First-principles data

Within r²SCAN+rVV10, RuAl(100) (Pm-3m) deposited on BaNiO3(11-20) (P63/mmc) (remark: this method failed a lab check: work of separation) is found to have a work of separation of 3.04 J/m². Within r²SCAN+rVV10, BeS(110) (F-43m) deposited on CdSe(110) (F-43m) is found to have a work of separation of 0.32 J/m², a shortest distance across of 2.27 Å and an interface dipole of 0.27 eV. Within r²SCAN+rVV10, P4/mbm Ta3B2(100) on Imm2 Cu2SnTe3(010) is found to have a work of separation of 3.05 J/m², a shortest distance across of 2.00 Å and a contact potential of -0.974 eV. MgO(100) (Fm-3m) deposited on MoTe2(0001) (P63/mmc), lattice match 2 was studied in r²SCAN+rVV10, where its work of separation equals 0.422 J/m², its shortest distance across equals 3.22 Å and its interface dipole equals -0.121 eV. Within r²SCAN+rVV10, Co2MnSi(110) (Fm-3m) deposited on La3TaO7(001) (Cmcm) (remark: this method failed a lab check: work of separation) is found to have a work of separation of 1.38 J/m². Within r²SCAN+rVV10, HoS(100) (Fm-3m) deposited on HfZrO4(101) (P-1) [baddeleyite (-101)] (remark: this method failed a lab check: work of separation) is found to have a work of separation of 1.06 J/m². Within r²SCAN+rVV10, Fm-3m Ag(111) on Fm-3m Ca(111) is found to have a work of separation of 1.85 J/m², a shortest distance across of 2.83 Å and a contact potential of 1.37 eV. AlN(10-10) (P63mc) deposited on InVO4(011) (Cmcm) was studied in r²SCAN+rVV10, where its work of separation equals 1.85 J/m², its shortest distance across equals 1.71 Å and its interface dipole equals -1.83 eV.